G₀W₀@r2SCAN predicts that InAlSeS2 in Cc (start: r²SCAN, carriers: electrons) has a minimum eigenvalue of the G0W0 electron effective mass tensor of 0.25 m_0, an electron effective mass m* from one-shot GW along the axis of largest mass of 0.32 m_0, a conduction-band density of states mass from G₀W₀ of 0.28 m_0, an assured electron DOS mass mde from one-shot GW of 0.28 m_0, an electron complexity factor (G0W0) of 1 and an assured Nv*K* for electrons from one-shot GW of 1.